Computed values

optB86b-vdW gives Ca₄(SeO₃)Se₃ (space group #160) a net magnetic moment of 0.00 μB per formula unit. PBE+U gives BaGd2PdO5 (space group P4/mbm) (remark: other calculations of this phase find no net moment) a magnetic moment per formula unit of 14.00 μB. r²SCAN+rVV10 predicts that ThPtAlGe2 (space group I4mm) has a magnetic moment of 0.00 μB per formula unit. r²SCAN+rVV10 predicts that SrThBr₆ (space group #51) has a total magnetic moment of 0.00 μB/formula unit. r²SCAN+rVV10 predicts that Ba₂NiN₂ (space group #69) has a magnetic moment of 0.00 μB per formula unit. r²SCAN+rVV10 gives GeAsSe (space group #164) a net moment of 0.00 μB/formula unit. r²SCAN gives Mn₅FeAs₄ (space group #23) a magnetic moment of 0.00 μB per formula unit. r²SCAN predicts that Na₃BeF₅ (space group #130) has a total magnetic moment of 0.00 μB per formula unit. r²SCAN gives L21 ZrCo₂Al (remark: other calculations of this phase find no net moment) a magnetic moment of 1.00 μB per formula unit. r²SCAN+rVV10 predicts that Zn2TeS (space group Cm) has a total moment μ_tot of 0.00 μB per formula unit. r²SCAN predicts that Mn22GaB6 (space group Fm-3m) (remark: the magnetic order is undecided) has a total magnetic moment of 3.41 μB/formula unit. rev-vdW-DF2 predicts that Tl₂SrF₄ (space group #139) has a magnetic moment of 0.00 μB/formula unit. r²SCAN gives V₂MoO₈ (space group #31) a magnetic moment per formula unit of 0.00 μB. r²SCAN predicts that Sc₂ZrSn (space group #123) has a net magnetic moment of 2.34 μB/formula unit. r²SCAN gives Li₂TiWO₆ (space group #146) a magnetic moment of 0.00 μB/formula unit. r²SCAN predicts that Ca3CTe (space group Pm-3m) has a magnetic moment of 0.00 μB per formula unit. PBE+U predicts that Eu₅Cd₂Zn₃ (space group #123) (remark: another spin order may be lower) has a net magnetic moment of 36.17 μB per formula unit. r²SCANh gives Ca₂Be₁₉N₁₄ (space group #1) a net magnetic moment of 0.00 μB per formula unit. r²SCAN predicts that Li₂MgGeS₄ (space group #31) has a total moment μ_tot of 0.00 μB per formula unit. r²SCAN predicts that Mn2Al3 (space group I4/mmm) has a magnetic moment per formula unit of 0.00 μB. LAK gives Sc2Co3Pt (space group R-3m) a magnetic moment of 3.46 μB per formula unit. r²SCAN predicts that Al3Nb6O11 (space group P-3m1) has a total spin moment of 0.00 μB/formula unit. SCAN+rVV10 gives AmBi (space group #166) a magnetic moment of 0.00 μB per formula unit. r²SCAN gives Mn₄C (space group #221) a net magnetisation per formula unit of 5.51 μ_B. r²SCAN gives murdochite-type Ni₆MnO₈ (remark: the magnetic order is undecided) a total magnetic moment per formula unit of 3.0 μB. r²SCAN gives Ba₄InGe (space group #2) a total spin moment per formula unit of 0.00 μB. r²SCAN predicts that CrB-type scandium monosilicide has a magnetic moment of 0.00 μB/formula unit. r²SCAN gives CrRh2Ir (space group Ama2) a total spin moment of 0.00 μB per formula unit. HSE predicts that K₄MnPd₃F₁₂ (space group #2) has a magnetic moment of 3.0 μB per formula unit. r²SCAN+rVV10 gives SrCaMg (space group #129) a total magnetic moment of 0.00 μB per formula unit. r²SCAN gives MnZn₃ (space group #221) (remark: not the ground state) a net magnetisation per formula unit of 3.28 μ_B. rev-vdW-DF2 gives ScAlCO (space group R-3m) a total magnetic moment of 0.00 μB/formula unit.